First-principles data

* cubic BiEuBa₂O₆ [Fm3̄m], U: 5, valence: 3: r2SCAN+U, with Eu³⁺ and U = 5 eV r2SCAN+U band gap including 4f electrons 2.51 eV